Calculated properties

r2SCAN meta-GGA predicts that orthorhombic CaZn2Ti2O7 (Imm2) has a stiffness coefficient c44 of 54.8 GPa, a stiffness coefficient c55 of 43.4 GPa and a stiffness coefficient c66 of 69.0 GPa.